DFT results

formula & space group & theory & remark & result & measured \\
\hline
TlAuZr & F$\bar{4}$3m & r²SCAN & - & ρ 11.83 g cm⁻³; ΔE vs. competing phases 42 meV per atom; cohesive energy of the solid 4.09 eV per atom & - \\
amorphous As36Ge27Te37 & - & r2SCAN+rVV10 & a learned potential made the glass & mass density 5.21 g cm⁻³ & - \\
silicon nitride & Pmn2$_{1}$ & r²SCAN & - & ρ 3.22 g cm⁻³; ΔE vs. competing phases 131 meV per atom; cohesive energy of the solid 5.89 eV per atom & Si3N4 (amorphous): density 3.1 g/cm³ (298 K); Si3N4 (hexagonal): cohesive energy 5.93 eV per atom (atomization energy from thermochemical data at 298 K) \\
Co2Sc3AlO8 & P4332 & r2SCAN+U & - & ρ 4.28 g cm⁻³; ΔE vs. competing phases 46 meV per atom & - \\
ZnFe$_{3}$Sb$_{12}$ & R$\bar{3}$ & r²SCAN & - & ρ 7.00 g cm⁻³ & - \\
ordered Ba$_{0.25}$Sr$_{0.75}$NiSi & I4mm & r²SCAN & - & ρ 4.226 g cm⁻³; nearest-neighbor distance averaged over all atoms 2.598 Å; a-axis lattice constant 5.690 Å; unit cell dimension c 18.14 Å; average distance from Ba to its 13 nearest neighbors 3.633 Å; average distance from Sr to its 13 nearest neighbors 3.524 Å & - \\
Zn5TeSe4 & I-4 & r²SCAN & - & ρ 5.37 g cm⁻³; ΔE vs. competing phases 11 meV per atom; cohesive energy of the solid 2.76 eV per atom & - \\
Sr2ScIrO6 & C2/m & r²SCAN & - & ρ 6.64 g cm⁻³ & - \\